formula; symmetry; method; formation energy [eV/atom]
tetragonal IrI2Br2; I4_122; r2SCAN+rVV10; -0.21
orthorhombic PTeO5; Pnma; r2SCAN; -1.56
ScHf3Ni4; Pm; r2SCAN; -0.48
Ag2CoV2Te6; C2/m; r2SCAN+rVV10; -0.22
Dy3Ga5O12; Ia-3d; HSE06; -2.68
tetragonal TlFeBr2F; P4/mmm; r2SCAN+U; -1.40
RbTl2USe4; P2/m; r2SCAN+rVV10; -1.02
Sc4Sb3Se; Pmm2; r2SCAN; -1.28
tetragonal Cs2Li2Cu2Te3; I-4m2; HSE06+D3; -0.85
cubic LiTaRuGe; F-43m; PBEsol; -0.42
tetragonal CaIn2Te4; I4/m; r2SCAN+rVV10; -0.76
trigonal EuCd2P2; P-3m1; PBE; -0.63